| Compound | Space group | Theory | Result |
|---|---|---|---|
| EuCuGa2 | Cmcm | DFT-r2SCAN | energy above hull 24 meV/atom; cohesive energy 3.39 eV/atom; states at Fermi level 0.47 per eV per atom; unenhanced Sommerfeld coefficient 4.48 mJ/(mol K²); density 7.50 g/cm³ |
| HfAuZn | P-62m | DFT-r2SCAN | energy above hull 0.0 meV/atom; cohesive energy 4.22 eV/atom; states at Fermi level 0.24 per eV per atom; unenhanced Sommerfeld coefficient 1.68 mJ/(mol K²); density 13.75 g/cm³; formation energy with spin-orbit coupling -0.509 eV/atom |
| orthorhombic SbTe₃ | Pmmm, #47 | r2SCAN+rVV10 | energy above hull 112 meV/atom; cohesive energy 2.55 eV/atom; states at Fermi level 0.56 per eV per atom; unenhanced Sommerfeld coefficient 5.28 mJ/(mol K²); density 6.68 g/cm³; formation energy with spin-orbit coupling 0.028 eV/atom |
| tetragonal FeRh₄ZnAl₂ | P4/mmm, #123 | DFT-r2SCAN | energy above hull 13 meV/atom; cohesive energy 5.19 eV/atom; states at Fermi level 0.16 per eV per atom; unenhanced Sommerfeld coefficient 2.96 mJ/(mol K²); density 9.20 g/cm³ |
| monoclinic Nb₅Se₈ | C2/m, #12 | DFT-r2SCAN | energy above hull 65 meV/atom; cohesive energy 5.01 eV/atom; states at Fermi level 0.37 per eV per atom; unenhanced Sommerfeld coefficient 11.3 mJ/(mol K²); density 6.48 g/cm³ |
| Y3Rh2AuZn3 | P-62m | DFT-r2SCAN | energy above hull 19 meV/atom; cohesive energy 4.19 eV/atom; states at Fermi level 0.45 per eV per atom; unenhanced Sommerfeld coefficient 9.63 mJ/(mol K²); density 8.25 g/cm³; formation energy with spin-orbit coupling -0.739 eV/atom |
| tetragonal FePd₆Ag | P4/mmm, #123 | DFT-r2SCAN | energy above hull 21 meV/atom; cohesive energy 4.12 eV/atom; states at Fermi level 0.80 per eV per atom; unenhanced Sommerfeld coefficient 15.04 mJ/(mol K²); density 11.16 g/cm³ |
| orthorhombic WCr₂B₄ | Immm, #71 | DFT-r2SCAN | energy above hull 41 meV/atom; cohesive energy 6.03 eV/atom; states at Fermi level 0.29 per eV per atom; unenhanced Sommerfeld coefficient 4.83 mJ/(mol K²); density 9.00 g/cm³; formation energy with spin-orbit coupling -0.348 eV/atom |
| orthorhombic ZrAsP | Pnma, #62 | DFT-r2SCAN | energy above hull 54 meV/atom; cohesive energy 4.97 eV/atom; states at Fermi level 0.10 per eV per atom; unenhanced Sommerfeld coefficient 0.72 mJ/(mol K²); density 6.01 g/cm³ |
| orthorhombic NbNiRuPt | Pmmm, #47 | DFT-r2SCAN | energy above hull 17 meV/atom; cohesive energy 6.21 eV/atom; states at Fermi level 0.38 per eV per atom; unenhanced Sommerfeld coefficient 3.56 mJ/(mol K²); density 13.18 g/cm³; formation energy with spin-orbit coupling -0.443 eV/atom |
| tetragonal La₂Pt₃Ga₄Sn | P4̄m2, #115 | DFT-r2SCAN | energy above hull 38 meV/atom; cohesive energy 4.91 eV/atom; states at Fermi level 0.50 per eV per atom; unenhanced Sommerfeld coefficient 11.7 mJ/(mol K²); density 10.28 g/cm³; formation energy with spin-orbit coupling -0.946 eV/atom |
| CaGeSi | R3m | DFT-r2SCAN | energy above hull 20 meV/atom; cohesive energy 4.03 eV/atom; states at Fermi level 0.17 per eV per atom; unenhanced Sommerfeld coefficient 1.20 mJ/(mol K²); density 3.37 g/cm³ |
| orthorhombic YNi₃B | Imma, #74 | DFT-r2SCAN | energy above hull 30 meV/atom; cohesive energy 5.31 eV/atom; states at Fermi level 0.51 per eV per atom; unenhanced Sommerfeld coefficient 6.05 mJ/(mol K²); density 6.79 g/cm³ |
| tetragonal SrRhIrAs₂ | I4̄m2, #119 | DFT-r2SCAN | energy above hull 7 meV/atom; cohesive energy 4.82 eV/atom; states at Fermi level 0.41 per eV per atom; unenhanced Sommerfeld coefficient 4.85 mJ/(mol K²); density 8.82 g/cm³; formation energy with spin-orbit coupling -0.791 eV/atom |
| monoclinic BaTeSe₃ | P2₁/c, #14 | r2SCAN+rVV10 | energy above hull 32 meV/atom; cohesive energy 3.57 eV/atom; states at Fermi level 0.17 per eV per atom; unenhanced Sommerfeld coefficient 2.00 mJ/(mol K²); density 5.53 g/cm³; formation energy with spin-orbit coupling -0.999 eV/atom |
| triclinic Ag₂AsSe₅ | P1, #1 | r2SCAN+rVV10 | energy above hull 148 meV/atom; cohesive energy 2.82 eV/atom; states at Fermi level 0.45 per eV per atom; unenhanced Sommerfeld coefficient 8.48 mJ/(mol K²); density 5.20 g/cm³ |
| cubic CaCo₄As₁₂ | Im3̄, #204 | DFT-r2SCAN | energy above hull 60 meV/atom; cohesive energy 3.60 eV/atom; states at Fermi level 0.34 per eV per atom; unenhanced Sommerfeld coefficient 13.8 mJ/(mol K²); density 6.81 g/cm³ |
| monoclinic La₃Ni₇Si₄ | C2/m, #12 | DFT-r2SCAN | energy above hull 95 meV/atom; cohesive energy 5.09 eV/atom; states at Fermi level 0.75 per eV per atom; unenhanced Sommerfeld coefficient 24.8 mJ/(mol K²); density 6.81 g/cm³ |
| VOI2 | Immm | r2SCAN+U+rVV10 | energy above hull 90 meV/atom; states at Fermi level 0.09 per eV per atom; unenhanced Sommerfeld coefficient 0.84 mJ/(mol K²); density 5.27 g/cm³; formation energy with spin-orbit coupling -1.152 eV/atom |
| rhombohedral Sc₂Zn₁₆Al | R3m, #160 | DFT-r2SCAN | energy above hull 1 meV/atom; cohesive energy 2.06 eV/atom; states at Fermi level 0.20 per eV per atom; unenhanced Sommerfeld coefficient 8.7 mJ/(mol K²); density 6.79 g/cm³ |
| NaBa2Ag2 | P4/mbm | DFT-r2SCAN | energy above hull 1 meV/atom; cohesive energy 2.39 eV/atom; states at Fermi level 0.62 per eV per atom; unenhanced Sommerfeld coefficient 7.35 mJ/(mol K²); density 4.69 g/cm³ |
| triclinic Ni₅Pt₇ | P1̄, #2 | DFT-r2SCAN | energy above hull 45 meV/atom; cohesive energy 5.34 eV/atom; states at Fermi level 0.95 per eV per atom; unenhanced Sommerfeld coefficient 26.8 mJ/(mol K²); density 16.86 g/cm³; formation energy with spin-orbit coupling -0.077 eV/atom |
| monoclinic Sc₂Mn₂GeSiC | Cm, #8 | DFT-r2SCAN | energy above hull 24 meV/atom; cohesive energy 4.97 eV/atom; states at Fermi level 0.47 per eV per atom; unenhanced Sommerfeld coefficient 7.77 mJ/(mol K²); density 4.99 g/cm³ |
| Ag5F6 | C2/m | DFT-r2SCAN | energy above hull 35 meV/atom; cohesive energy 2.96 eV/atom; states at Fermi level 0.31 per eV per atom; unenhanced Sommerfeld coefficient 8.0 mJ/(mol K²); density 6.53 g/cm³ |
| hexagonal Ti₂BiAs | P6₃/mmc, #194 | DFT-r2SCAN | energy above hull 29 meV/atom; cohesive energy 4.31 eV/atom; states at Fermi level 0.39 per eV per atom; unenhanced Sommerfeld coefficient 3.72 mJ/(mol K²); density 7.91 g/cm³; formation energy with spin-orbit coupling -0.669 eV/atom |
| monoclinic Zr₅Zn | C2/m, #12 | DFT-r2SCAN | energy above hull 72 meV/atom; cohesive energy 5.02 eV/atom; states at Fermi level 1.02 per eV per atom; unenhanced Sommerfeld coefficient 14.46 mJ/(mol K²); density 6.73 g/cm³ |
| monoclinic PdAu₆Al₂ | C2/m, #12 | DFT-r2SCAN | energy above hull 26 meV/atom; cohesive energy 3.83 eV/atom; states at Fermi level 0.30 per eV per atom; unenhanced Sommerfeld coefficient 6.30 mJ/(mol K²); density 14.73 g/cm³; formation energy with spin-orbit coupling -0.307 eV/atom |
| tetragonal CaIn₂Ga₂ | I4/mmm, #139 | DFT-r2SCAN | energy above hull 40 meV/atom; cohesive energy 2.86 eV/atom; states at Fermi level 0.24 per eV per atom; unenhanced Sommerfeld coefficient 2.80 mJ/(mol K²); density 5.73 g/cm³ |
| trigonal ScMgIn | P3m1, #156 | DFT-r2SCAN | energy above hull 42 meV/atom; cohesive energy 3.06 eV/atom; states at Fermi level 0.52 per eV per atom; unenhanced Sommerfeld coefficient 3.66 mJ/(mol K²); density 4.60 g/cm³ |
| monoclinic MgIr₂Cu | C2/m, #12 | DFT-r2SCAN | energy above hull 122 meV/atom; cohesive energy 5.09 eV/atom; states at Fermi level 0.74 per eV per atom; unenhanced Sommerfeld coefficient 7.00 mJ/(mol K²); density 13.95 g/cm³; formation energy with spin-orbit coupling -0.145 eV/atom |
| tetragonal La₂Co₄GeSi₃ | P4mm, #99 | DFT-r2SCAN | energy above hull 2 meV/atom; cohesive energy 5.09 eV/atom; states at Fermi level 0.59 per eV per atom; unenhanced Sommerfeld coefficient 14.0 mJ/(mol K²); density 6.75 g/cm³ |
| Tl3InSe2 | C2/m | r2SCAN+rVV10 | energy above hull 54 meV/atom; cohesive energy 2.91 eV/atom; states at Fermi level 0.14 per eV per atom; unenhanced Sommerfeld coefficient 1.98 mJ/(mol K²); density 7.95 g/cm³; formation energy with spin-orbit coupling -0.341 eV/atom |